First-principles data

Formula & Space group & System & Method & Remark & Result \\
\hline
AlGa5N3Sb3(010) & Cm & slab thickness = 11.1 Å & DFT (PBEsol) & - & calculated VBM–CBM gap 0.7 eV \\
Zn3Au7 & C2/m & - & DFT (r2SCAN) & - & N(EF) 0.27 per eV per atom \\
CuYSrTe2S & Cmcm & - & r²SCAN+rVV10 & - & electric field gradient (EFG) Vzz at copper nuclei -0.67 ×10²¹ V/m²; EFG asymmetry parameter η at the Cu site 0.41; Cu quadrupolar coupling constant CQ (absolute value) 3.56 MHz; Cu NQR frequency ν_NQR (highest line) 1.83 MHz; electric field gradient (EFG) Vzz at tellurium nuclei 12.9 ×10²¹ V/m²; EFG asymmetry parameter η at the Te site 0.43 \\
GaAuLa4N & Cmcm & - & DFT (r2SCAN) & - & interband imaginary permittivity ε″ at 3 eV 7.7; interband imaginary permittivity ε″ at 5 eV 5.9 \\
PuBeCsSe3 & P2_1/m & - & r²SCAN+rVV10 & - & site-resolved magnetic moment (Pu) 4.81 Bohr magnetons \\
cuprite (dicopper oxide) & - & defect pair of Cl on the O site and interstitial H & hybrid DFT (HSE06) & the host may rearrange around Cl_O(-1); the host may rearrange around H_i(-1) & binding energy Eb (isolated defects minus complex) for Cl_{O}[−1] + H_{i}[−1] → (Cl_{O}-H_{i})[−2] 0.72 eV \\
Mg3Rh4Sn4 & Immm & - & DFT (r2SCAN) & - & interband imaginary permittivity ε″ at 3 eV 12; interband imaginary permittivity ε″ at 5 eV 9.3 \\
CuV2S4 & Imm2 & at a pressure of 10 GPa & DFT (PBEsol) & without LO-TO splitting & maximum zone-center phonon frequency (no LO-TO splitting) 497 cm^-1 \\
Ga4Ru2Y3 & C2/m & - & DFT (r2SCAN) & - & absorption cross section per unit volume of a small sphere in water from 400 to 700 nm 19 μm²/μm³; absorption cross section per unit volume of a small sphere in water from 700 to 1350 nm 5.3 μm²/μm³ \\
SiAs9 & C2/m & - & DFT (r2SCAN) & - & density ρ 2.14 g/cm3; cohesive energy of the solid 3.05 eV/atom \\
Au6Pd2Cr & C2/m & - & DFT (r2SCAN) & - & Cr 3d partial density of states at the Fermi level per eV per Cr atom 0.79; Pd 4d partial density of states at the Fermi level per eV per Pd atom 0.33; Au 5d partial density of states at the Fermi level per eV per Au atom 0.079 \\
Zr2Cu5Zn5 & Pmmm & - & DFT (r2SCAN) & - & N(EF) 0.33 per eV per atom \\
CrP4 (chromium tetraphosphide) & C2/c & - & SCAN & - & formation energy per atom -0.3 eV/atom \\
Ag2Nb & Immm & lattice fixed to that of NbPt2 & hybrid DFT (HSE06) & - & calculated VBM–CBM gap 0.0 eV \\
ZnMgSc6O2 & Fm-3m & biaxially strained by +0.8% in the (110) plane & DFT (PBEsol) & - & average DOS within approximately ±0.2 eV of the Fermi level 0.482 states/eV per atom; strain energy per atom 1.493 meV atom⁻¹; average in-plane normal stress (+ tensile, − compressive) 1.746 GPa \\
NiLa4LiO8 & Cmmm & - & r²SCAN+U & - & rms atomic displacement of lithium per Cartesian direction at 298 K 0.141 angstrom; rms atomic displacement of lanthanum per Cartesian direction at 298 K 0.071 angstrom; rms atomic displacement of nickel per Cartesian direction at 298 K 0.063 angstrom; rms atomic displacement of oxygen per Cartesian direction at 298 K 0.095 angstrom \\